Task: estimate the r2SCAN+U result for CsBa2Co2F11 in I-4m2.
Answer: electron density of states mass 19 m_e, effective density of conduction states at 300 K 2.1e+21 per cm³, distance to the next conduction band of its spin 0.15 eV, hole mass 19 m_e, hole density of states mass 17 m_e and effective density of valence states at 300 K 1.8e+21 per cm³

Task: estimate the r2SCAN + SOC result for electrons in Sr8P5F in I-4.
Answer: Seebeck coefficient at 600 K (doping 1e+18 per cm³) -488 μV/K, Seebeck coefficient at 600 K (doping 1e+19 per cm³) -294 μV/K, Seebeck coefficient at 600 K (doping 1e+20 per cm³) -130 μV/K and Seebeck coefficient at 600 K (doping 1e+21 per cm³) -35 μV/K

Task: estimate the DFT-PBEsol result for Hf2SnBiSb2 in Cm.
Answer: bulk modulus 93 GPa

Task: estimate the DFT (LDA) result for Mo2SSe2Te in Pm (under biaxial strain of -2% in the (001) plane).
Answer: energy relative to the unstrained cell 11.68 meV/atom and mean in-plane stress, positive in tension -4.710 GPa

Task: estimate the r2SCAN+U result for Na3Ni2CoO6 in C2/m.
Answer: volume 9.8 Å³ per atom

Task: estimate the r2SCAN+U+rVV10 result for BiCrI6 in C2.
Answer: mean Bader charge (Bi) 1.18 e, mean Bader charge (Cr) 1.26 e and mean Bader charge (I) -0.41 e

Task: estimate the DFT-r2SCAN result for Ti4NbBi4 in I4/m.
Answer: elastic constant (C16) -8.5 GPa

Task: estimate the r2SCAN+U result for Ra4Cu2Sc2O9 in Fmmm.
Answer: calculated band gap 1.04 eV

Task: estimate the G0W0+BSE result for BaPtSO6 in P312.
Answer: energy of the lowest bright exciton 3.909 eV and refractive index at 589 nm with excitons 2.078

Task: estimate the DFT-r2SCAN result for Cr5Te2Se6 in C2/m.
Answer: field gradient Vzz (Te) -9.32 ×10²¹ V/m² and field gradient's asymmetry (Te) 0.83

Q: What does r2SCAN+U give for a configurationally random alloy of CaVxZr1−xO3 (x = 0.875) in Pnma?
A: The mean nearest neighbour distances (V–O) is 1.94 Å and the mean nearest neighbour distances (Zr–O) is 2.06 Å.

Task: estimate the DFT-r2SCAN result for Ni9PdSb2 in P4/mmm.
Answer: sizes of spin moments (with spin-orbit coupling, Pd) 0.19 μB and net spin moment (with spin-orbit coupling) 2.29 μB per formula unit

Task: estimate the DFT-r2SCAN result for TiCu6Zn in C2/m.
Answer: permittivity at 633 nm (ε1) 3.0 and permittivity at 633 nm (ε2) 31

Task: estimate the DFT-r2SCAN result for the 189Os Mössbauer effect in HfOsAs in P-62m.
Answer: isomer shift against a source of ¹⁸⁹Ir (Os) 0.73 mm/s

Q: What does DFT-r2SCAN give for TaNiIr in Cmcm?
A: The states at Fermi level with spin-orbit coupling is 0.54 per eV per atom and the cohesive energy with spin-orbit coupling is 6.67 eV/atom.

Task: estimate the PBEsol+DMFT result for RbCr5S8 in C2/m.
Answer: largest lasting moment of a d shell in the paramagnet 3.068 μB and largest instantaneous moment of a d shell 3.290 μB

Task: estimate the r2SCAN + SOC result for valence-band holes in Ba2SrB6O12 in R-3c.
Answer: highest power factor over relaxation time (300 K) 15 ×10¹⁰ W/(m K² s), highest power factor over relaxation time (600 K) 16 ×10¹⁰ W/(m K² s) and highest power factor over relaxation time (900 K) 15 ×10¹⁰ W/(m K² s)

Task: estimate the DFT-HSE06 result for SrFeIrO6 in P312.
Answer: sizes of the largest moments within atomic spheres (Fe) 3.36 μB, sizes of the largest moments within atomic spheres (Ir) 1.15 μB and sizes of the largest moments within atomic spheres (O) 0.37 μB

Q: What does DFT-r2SCAN give for La2Mg4IrPt in Amm2?
A: The elastic constant (C11) is 87.0 GPa, the elastic constant (C12) is 59.5 GPa, the elastic constant (C13) is 34.9 GPa, the elastic constant (C22) is 95.2 GPa, the elastic constant (C23) is 54.7 GPa and the elastic constant (C33) is 105 GPa.

Q: What does r2SCAN+U give for ferrous sulphite (FeSO3) in R-3?
A: The net moment is 0.00 μB per atom.

Q: What does r2SCAN+rVV10 give for AgIn2SbTe2 in Cmc21?
A: The rms displacement at 298 K (Sb, a) is 0.143 Å, the rms displacement at 298 K (Sb, b) is 0.136 Å, the rms displacement at 298 K (Sb, c) is 0.147 Å, the rms displacement at 298 K (Te, a) is 0.142 Å, the rms displacement at 298 K (Te, b) is 0.134 Å and the rms displacement at 298 K (Te, c) is 0.132 Å.

Q: What does DFT-r2SCAN give for antiperovskite Mn3NiN in Pm-3m?
A: The mean Bader basin volume (Mn) is 11.1 Å³, the mean Bader basin volume (Ni) is 15.9 Å³ and the mean Bader basin volume (N) is 9.1 Å³.

Task: estimate the DFT (LDA) result for Y2SnGe in Amm2 (superlattice period 3 + 3).
Answer: density of states within about 0.4 eV of the Fermi level 0.549 states/eV per atom

Task: estimate the DFT-r2SCAN result for YRh4Ge2 in Pnma.
Answer: bulk modulus 184 GPa